Computed values

With r2SCAN meta-GGA, we obtain for Al$_{3}$CuSr in I4mm, #107 a formation energy of -0.3 eV per atom.
Calculations on AlScCaSiO$_{6}$ in C2, #5 with r2SCAN meta-GGA yield a mean phonon frequency (Ca) of 207 cm-1, a mean phonon frequency (Sc) of 298 cm-1, a mean phonon frequency (Al) of 481 cm-1, a mean phonon frequency (Si) of 588 cm-1 and a mean phonon frequency (O) of 486 cm-1.